1. Sc2Zr17Cu6Ga3Si25S4 (space group Amm2): LDA D_calc 5.63 g cm⁻³, decomposition energy (negative if stable) 25 meV atom⁻¹, total DOS at the Fermi energy 0.29 per eV per atom
2. triclinic AlZnCl₄ (space group P1̄): rVV10 (remark: doubtful) hole effective mass (harmonic mean over directions) 3.287 m0
3. triclinic AuBiNa₂Cl₆ (space group P1): r2SCAN+rVV10 conduction-band density-of-states effective mass 1.7 m0, effective density of states in the conduction band at 300 K 5.4e+19 cm^-3, spacing of the two lowest CBs 0.31 eV, effective hole mass 1.9 m0, hole DOS mass m_dh 5.5 m0, valence-band effective DOS at 300 K 3.3e+20 cm^-3
4. tetragonal ZnPt₉V₂ (space group P4/mmm), v_Zn⁰, 48 atoms per supercell: PBEsol DOS within ~0.4 eV of E_F 0.893 states/eV per atom, spin polarization around the Fermi energy 34.50 %, total spin moment per cell 4.33 μB, largest atomic spin magnetic moment 0.809 μB
5. wurtzite-stannite HgCu₂GeS₄ (space group Pmn2₁), Sb_Ge: r2SCAN with HSE06 band edges zero-phonon line for hole capture in charge state 0 0.89 eV, Franck-Condon shift d_FC for capture of a hole by a center of charge 0 0.33 eV, mean phonon energy of the q → q + 1 hole-capture transition with q = 0 28 meV, Huang–Rhys factor (lower bound) for hole capture in the 0 charge state 12.0, classical hole capture barrier (q = 0) 0.23 eV, peak photon energy emitted if hole capture by the 0 charge state is radiative 0.56 eV
6. Rb₂PtC₂(101̄0) (P3̄m1)/BP(110) (F4̄3m) heterointerface: r2SCAN+rVV10 with HSE06 band edges VBM of Rb₂PtC₂ relative to BP 1.21 eV, CBM of Rb₂PtC₂ relative to BP 0.75 eV
7. Ca2In8Bi (space group P4/mmm): r2SCAN C11 56.6 GPa, C12 23.2 GPa, C13 35.4 GPa, C33 64.0 GPa, C44 13.1 GPa, C66 20.0 GPa
8. orthorhombic Zn₂Ba₂F₉ (space group Pnma): r2SCAN calculated insulating-spin bandgap 6.73 eV
9. orthorhombic AlIn₂Sb₃ (space group Imm2): PET-OMat-S+D3(BJ) (machine-learned potential) (remark: without LO-TO splitting) ω_max(Γ) 300 cm^-1
10. monoclinic PaBiS₄ (space group P2/m): r2SCAN+rVV10 intralayer electron effective mass 1.8 m0, conduction-band density-of-states effective mass 6.1 m0, effective density of states in the conduction band at 300 K 3.8e+20 cm^-3, spacing of the two lowest CBs 0.08 eV, effective hole mass 0.88 m0, intralayer hole effective mass 0.63 m0
11. orthorhombic WBa₃N₄ (space group Pnma): HSE06 calculated smallest direct band-gap energy E_g,dir 3.14 eV, calculated E_gap with SO coupling 3.11 eV, calculated direct band gap with SOC 3.14 eV
12. orthorhombic Pd₂LaMg₁₀ (space group Fmmm), Ca_La, 1 in every 4 substituted: r2SCAN substitution energy E_sub 0.45 eV
13. WPd4Pt4 (space group I4/mmm): r2SCAN bulk modulus B_0 238 GPa
14. TiO (space group P-62m): r2SCAN+U sum of the elastic compliance constants s11 and s12 at 0 K 2.48 1/TPa, 0 K compliance matrix element S13 -0.64 1/TPa, 0 K compliance matrix element S33 3.12 1/TPa
15. cubic Cu₃W (space group Pm3̄m): AM05 lowest optical phonon frequency at Γ (imaginary shown as negative) 125.8 cm^-1
16. anatase TiO2 (space group I41/amd), Mg on Ti's site next to Y on Ti's site: HSE06 (remark: the host may rearrange around Mg_Ti–Y_Ti(+1); a lower state of Mg_Ti–Y_Ti(+1) may be missing; the host may rearrange around Mg_Ti–Y_Ti(0)) (+/0) level relative to the valence band maximum 0.86 eV, (+/0) level's depth below the conduction band minimum 2.79 eV
17. B3N2P (space group Imm2): MACE-MPA-0 (machine-learned potential) ΔH_f -0.44 eV/atom
18. Si (space group I-43m): r2SCAN average LO phonon energy 48 meV
19. rhombohedral In₄PSb₃ (space group R3m), (112̄0) face, t_film = 11.2 Å: SG4 E_vac − E_VBM 4.54 eV
20. rhombohedral Y₅La₃S₈ (space group R3̄m): r2SCAN bulk modulus B_0 93 GPa
21. rhombohedral TaAgCl₆ (space group R3̄): PET-OMAD-S+D3(BJ) (machine-learned potential) lowest optical phonon frequency at Γ (imaginary shown as negative) 55.16 cm^-1
22. hexagonal Zn₃Cu₁₃ (space group P6̄m2): r2SCAN absorption cross section per unit volume of a small sphere in water from 400 to 700 nm 24 μm²/μm³, absorption cross section per unit volume of a small sphere in water from 700 to 1350 nm 1.7 μm²/μm³
23. film of InGaAs₂(112) (P4̄m2) [zincblende (110)] on ScVO₄(101) (I4₁/amd): r2SCAN+rVV10 work of separation W_sep 0.45 J m⁻², smallest cross-interface atomic separation 2.11 Å, interface dipole barrier 1.07 eV
24. Ruddlesden–Popper V₃Sr₄O₁₀: r2SCAN, for the best-conducting or the mean polarisation lowest plasmon energy for the most conductive or the average polarisation 1.32 eV